Calculated properties

We ran HSE06+D3 on CuC2NH2Br (space group P-1) and found that its conventional cell volume is 194.8 Å³, its number of atoms in the cell is 14 and its volume per atom is 13.91 Å³. We ran DFT (PBEsol) on Sc5InN6 (space group C2/m) and found that its conventional cell volume is 272.9 Å³ and its number of formula units Z is 2. When InGa4As3Bi2 (space group No. 160) is calculated with DFT (PBEsol), the conventional cell volume (hexagonal axes, 30 atoms) is 819.4 Å³. We ran r2SCAN meta-GGA on W2NiB2 (space group No. 71) and found that its conventional cell volume (Z = 2) is 102.3 Å³. When Bi4CdS7 (space group No. 164) is calculated with r²SCAN+rVV10, the conventional cell volume (Z = 1) is 301.1 Å³. When ReCl4 (space group C2) is calculated with r²SCAN+rVV10, the conventional cell volume (Z = 4) is 508.6 Å³. When Cu2Au5 (space group I4/mmm) is calculated with r2SCAN meta-GGA, the conventional cell volume (14 atoms) is 221.8 Å³. When Zn3Ge7P6 (space group No. 217) is calculated with r2SCAN meta-GGA, the conventional cell volume (64 atoms) is 1322 Å³. When LiWP2O7 (space group No. 4) is calculated with r²SCAN+U, the conventional cell volume is 278.7 Å³, the number of atoms in the cell is 22 and the volume per atom is 12.67 Å³. When rubidium auride (RbAu) (space group No. 225) is calculated with DFT (PBE), the conventional cell volume (Z = 4) is 362.1 Å³ and the volume per atom is 45.26 Å³. We ran r2SCAN meta-GGA on Y3PdAl3Ge2 (space group P-62m) and found that its conventional cell volume is 178.4 Å³ and its number of formula units Z is 1. When rhodium germanide (RhGe) (space group No. 221) is calculated with DFT (PBE), the conventional cell volume (2 atoms) is 29.17 Å³. We ran r2SCAN meta-GGA on Ca2Hf3O8 (space group No. 12) and found that its conventional cell volume (26 atoms) is 364.3 Å³. We ran TPSS on hafnium oxide (HfO2) (space group No. 137) and found that its conventional cell volume is 66.13 Å³ and its number of formula units Z is 2. When Ti2Pd3 (space group No. 63) is calculated with EAM (force field), the conventional cell volume is 326.1 Å³, the number of formula units Z is 4 and the volume per atom is 16.31 Å³. We ran rigid-ion Morse (force field) on cubic barium titanate and found that its conventional cell volume is 64.12 Å³ and its number of atoms in the cell is 5.